With DD-RSH-CAM, we obtain for Vac_O in Ti3GeO8 in C222 (site 4h at 0 0.3 0.5) (remark: further charges may be stable) a (2+/+) thermodynamic transition level above the valence band edge of 4.26 eV.

Calculations on N on O's site in LaAgOTe in P4/nmm with HSE06 yield a (0/-) thermodynamic transition level above the valence band edge of 0.03 eV and a (0/-) thermodynamic transition level below the conduction band edge of 2.37 eV.

With r2SCAN+rVV10 with HSE06 band edges, we obtain for Al_Zn in ZnTe in F-43m a (+/-) thermodynamic transition level above the valence band edge of 2.18 eV and a (+/-) thermodynamic transition level below the conduction band edge of 0.14 eV.

With HSE06, we obtain for Vac_Sc in YScSe3 in C2/m (site 2d at 0 0.5 0.5) (remark: further charges may be stable) a (+/3-) thermodynamic transition level above the valence band edge of 0.36 eV and a (+/3-) thermodynamic transition level below the conduction band edge of 1.08 eV.

Calculations on O_i in Ba2CaPd3O6 in Fmmm with HSE06 (remark: further charges may be stable) yield a (0/-) thermodynamic transition level above the valence band edge of 1.10 eV, a (0/-) thermodynamic transition level below the conduction band edge of 1.96 eV, a (-/2-) thermodynamic transition level above the valence band edge of 1.79 eV and a (-/2-) thermodynamic transition level below the conduction band edge of 1.27 eV.

With r2SCAN with HSE06 band edges, we obtain for Li on Zn's site in ZnBe2Se3 in Cc a (0/-) thermodynamic transition level above the valence band edge of 0.10 eV and a (0/-) thermodynamic transition level below the conduction band edge of 3.43 eV.

Calculations on Vac_O in In(NO3)3 in Cc (site 4a at 0.52 0.47 0.71) with r2SCAN with HSE06 band edges (remark: further charges may be stable) yield a (+/0) thermodynamic transition level above the valence band edge of 1.01 eV and a (+/0) thermodynamic transition level below the conduction band edge of 4.29 eV.

With HSE06, we obtain for Pr vacancy in LiPrO2 in P21/c (remark: further charges may be stable; 4f levels left out) a (+/-) thermodynamic transition level above the valence band edge of 0.98 eV, a (+/-) thermodynamic transition level below the conduction band edge of 3.98 eV, a (-/3-) thermodynamic transition level above the valence band edge of 1.18 eV and a (-/3-) thermodynamic transition level below the conduction band edge of 3.77 eV.

With r2SCAN with HSE06 band edges, we obtain for Vac_Ga in InGa7O12 in P-1 (site 2i at 0.16 0.67 0.05) a (2-/3-) thermodynamic transition level above the valence band edge of 2.36 eV and a (2-/3-) thermodynamic transition level below the conduction band edge of 1.58 eV.

Calculations on H_i in scheelite-type CaMoO4 with HSE06 yield a (+/0) thermodynamic transition level above the valence band edge of 3.71 eV, a (+/0) thermodynamic transition level below the conduction band edge of 1.35 eV, a (0/-) thermodynamic transition level above the valence band edge of 4.98 eV and a (0/-) thermodynamic transition level below the conduction band edge of 0.08 eV.

With HSE06, we obtain for Fe_Cd in Cd4Se3S in Pmn21 (site 2a at 0 0.83 0.48) a (+/0) thermodynamic transition level above the valence band edge of 0.47 eV and a (+/0) thermodynamic transition level below the conduction band edge of 1.26 eV.

Calculations on P_S in Sc2S3 in P-1 (site 2i at 0.01 0.71 0.88) with HSE06 (remark: further charges may be stable) yield a (+/-) thermodynamic transition level above the valence band edge of 0.74 eV and a (+/-) thermodynamic transition level below the conduction band edge of 1.49 eV.

With HSE06, we obtain for interstitial Ti in wurtzite AlN in P63mc a (4+/3+) thermodynamic transition level above the valence band edge of 0.76 eV, a (4+/3+) thermodynamic transition level below the conduction band edge of 4.84 eV, a (3+/2+) thermodynamic transition level above the valence band edge of 2.20 eV, a (3+/2+) thermodynamic transition level below the conduction band edge of 3.40 eV, a (2+/+) thermodynamic transition level above the valence band edge of 3.90 eV and a (2+/+) thermodynamic transition level below the conduction band edge of 1.70 eV.

With DD-RSH-CAM, we obtain for Ni on Cu's site in Dy3CuGeSe7 in P63 (remark: 4f levels left out) a (+/0) thermodynamic transition level above the valence band edge of 2.01 eV and a (+/0) thermodynamic transition level below the conduction band edge of 0.27 eV.

With r2SCAN+rVV10 with HSE06 band edges, we obtain for Mg on La's site in La3CuSiSe7 in P63 (remark: further charges may be stable) a (0/-) thermodynamic transition level above the valence band edge of 0.42 eV and a (0/-) thermodynamic transition level below the conduction band edge of 1.85 eV.

Calculations on Te_Sb in La3SbS6 in Cmc21 with r2SCAN+rVV10 with HSE06 band edges yield a (0/-) thermodynamic transition level above the valence band edge of 0.69 eV and a (0/-) thermodynamic transition level below the conduction band edge of 1.30 eV.